First-principles data

| Crystal | Space group | Method | Result |
|---|---|---|---|
| BaK5H7 | Cmcm, orthorhombic | r2SCAN shifted to the HSE06 gap | refractive index at 589 nm (along a) 1.71; refractive index at 589 nm (along b) 1.69; refractive index at 589 nm (along c) 1.68 |
| MgV4O20P4 | P1, triclinic | r2SCAN+U shifted to the HSE06 gap | refractive index at 589 nm (at 32° from c) 1.83; refractive index at 589 nm (at 5° from a) 1.99; refractive index at 589 nm (at 54° from b) 2.12 |